compound & space group & method & largest spin moment within a sphere without 4f moments [μB] \\
\hline
Nd$_2$CuS$_2$O$_{14}$Te$_2$ & P-1, #2 & r2SCAN+U & 0.72 \\